DFT results

high-temperature La2WO6, vacant lanthanum site (VLa), Wyckoff position 2a at (0, 0.04, 0), chemical potentials most favourable to the defect by r2SCAN with HSE06 band edges (remark: further charges may be stable) → formation energy (charge +3, Fermi level at VBM) 0.59 eV, formation energy (charge +2, Fermi level at VBM) 1.15 eV, formation energy (charge +1, Fermi level at VBM) 2.39 eV, formation energy (charge 0, Fermi level at VBM) 3.87 eV, formation energy (charge -1, Fermi level at VBM) 5.44 eV, formation energy (charge -2, Fermi level at VBM) 7.16 eV
rubidium potassium platinum oxide (RbK2PtO2) in Pnnm, orthorhombic by DFT-r2SCAN → Bader volume averaged over Rb sites 27.8 Å³, Bader volume averaged over K sites 20.8 Å³, Bader volume averaged over Pt sites 34.6 Å³, Bader volume averaged over O sites 17.6 Å³
V0.625Ti0.375O2 in Pmma, random alloy by r2SCAN+U (remark: The cell didn't keep the structure that is given, since the atoms of one kind of site moved 0.15 Å together, so its values are those of a distorted form) → average V–O bond length 1.94 Å, average Ti–O bond length 1.96 Å
C13H8AgF3N2O3S2 in P-1, triclinic, self-localized electron by r2SCAN+rVV10 (remark: the carrier may be free) → stabilisation energy of the self-trapped state 0.21 eV, trap level below the conduction band edge 0.47 eV, distortion energy E_dist 0.26 eV